We ran r²SCAN on Hf$_{4}$MoS (C2/m) and found that its Hf 5d contribution to N(E$_{F}$) in states per eV per Hf atom is 0.64, its Mo 4d contribution to N(E$_{F}$) in states per eV per Mo atom is 0.27 and its S 3p contribution to N(E$_{F}$) in states per eV per S atom is 0.049.
When Mg14SnBi (Amm2) is calculated with r²SCAN, the Sn 5s contribution to N(E$_{F}$) in states per eV per Sn atom is 0.049, the Sn 5p contribution to N(E$_{F}$) in states per eV per Sn atom is 0.46, the Bi 6s contribution to N(E$_{F}$) in states per eV per Bi atom is 0.027 and the Bi 6p contribution to N(E$_{F}$) in states per eV per Bi atom is 0.32.
We ran r²SCAN on N$_{4}$Sc$_{3}$Zr (Cmmm) and found that its Sc 3d contribution to N(E$_{F}$) in states per eV per Sc atom is 0.21, its Zr 4d contribution to N(E$_{F}$) in states per eV per Zr atom is 0.32 and its N 2p contribution to N(E$_{F}$) in states per eV per N atom is 0.052.
When Co$_{6}$Ge$_{6}$Mg (P6/mmm) is calculated with r²SCAN, the Co 3d contribution to N(E$_{F}$) in states per eV per Co atom is 0.51, the Ge 4s contribution to N(E$_{F}$) in states per eV per Ge atom is 0.019 and the Ge 4p contribution to N(E$_{F}$) in states per eV per Ge atom is 0.15.
We ran r²SCAN on CuLaNiY (F$\bar{4}$3m) and found that its La 5d contribution to N(E$_{F}$) in states per eV per La atom is 0.76, its La 4f contribution to N(E$_{F}$) in states per eV per La atom is 0.11, its Y 4d contribution to N(E$_{F}$) in states per eV per Y atom is 0.84, its Ni 3d contribution to N(E$_{F}$) in states per eV per Ni atom is 0.51 and its Cu 3d contribution to N(E$_{F}$) in states per eV per Cu atom is 0.11.
We ran r²SCAN on LaSc2NiIr2Sn3 (Amm2) and found that its Sn 5p contribution to N(E$_{F}$) in states per eV per Sn atom is 0.29.
When AgLa$_{4}$Ru$_{2}$ (P1) is calculated with r²SCAN, the La 5d contribution to N(E$_{F}$) in states per eV per La atom is 0.80, the La 4f contribution to N(E$_{F}$) in states per eV per La atom is 0.069, the Ru 4d contribution to N(E$_{F}$) in states per eV per Ru atom is 0.37 and the Ag 4d contribution to N(E$_{F}$) in states per eV per Ag atom is 0.039.
When CuNi$_{4}$Sn$_{2}$Y (R$\bar{3}$m) is calculated with r²SCAN, the Y 4d contribution to N(E$_{F}$) in states per eV per Y atom is 0.56, the Ni 3d contribution to N(E$_{F}$) in states per eV per Ni atom is 0.55, the Cu 3d contribution to N(E$_{F}$) in states per eV per Cu atom is 0.15, the Sn 5s contribution to N(E$_{F}$) in states per eV per Sn atom is 0.043 and the Sn 5p contribution to N(E$_{F}$) in states per eV per Sn atom is 0.35.
When GaSbY$_{2}$ (Cmcm) is calculated with r2SCAN+rVV10, the Y 4d contribution to N(E$_{F}$) in states per eV per Y atom is 0.47, the Ga 4s contribution to N(E$_{F}$) in states per eV per Ga atom is 0.003, the Ga 4p contribution to N(E$_{F}$) in states per eV per Ga atom is 0.16, the Sb 5s contribution to N(E$_{F}$) in states per eV per Sb atom is 0.001 and the Sb 5p contribution to N(E$_{F}$) in states per eV per Sb atom is 0.074.
We ran r²SCAN on Ag4TeF10 (I4/m) and found that its Ag 4d contribution to N(E$_{F}$) in states per eV per Ag atom is 0.88, its Te 5s contribution to N(E$_{F}$) in states per eV per Te atom is 0.016, its Te 5p contribution to N(E$_{F}$) in states per eV per Te atom is 0.014 and its F 2p contribution to N(E$_{F}$) in states per eV per F atom is 0.16.
We ran r²SCAN on CuScZn$_{3}$ (P2$_{1}$/m) and found that its Sc 3d contribution to N(E$_{F}$) in states per eV per Sc atom is 0.82, its Cu 3d contribution to N(E$_{F}$) in states per eV per Cu atom is 0.062 and its Zn 3d contribution to N(E$_{F}$) in states per eV per Zn atom is 0.009.
We ran r²SCAN on SrLaY2Fe (P4/mmm) and found that its Sr 4d contribution to N(E$_{F}$) in states per eV per Sr atom is 0.65, its La 5d contribution to N(E$_{F}$) in states per eV per La atom is 0.92, its La 4f contribution to N(E$_{F}$) in states per eV per La atom is 0.10, its Y 4d contribution to N(E$_{F}$) in states per eV per Y atom is 0.61 and its Fe 3d contribution to N(E$_{F}$) in states per eV per Fe atom is 0.48.